Computed values

When AuSiF6 (P-1) is calculated with r²SCAN+rVV10, the site moments (Au) is 0.63 μB.
When MnCaF$_6$ (R-3) is calculated with r²SCAN+U, the site moments (Mn) is 2.49 μB.
When VRb$_3$Cs$_3$Br$_8$ (R-3m) is calculated with r²SCAN+U+rVV10, the site moments (V) is 2.65 μB.
When AmAl$_2$EuO$_6$ (Imm2) is calculated with r2SCAN, the site moments (Eu) is 6.16 μB and the site moments (Am) is 5.32 μB.